cubic SrVO3 in Pm-3m
functional: LDA
density of states within about 0.2 eV of the Fermi energy: 0.313 states/eV per atom
spin polarisation in the vicinity of the Fermi level: 4.31 %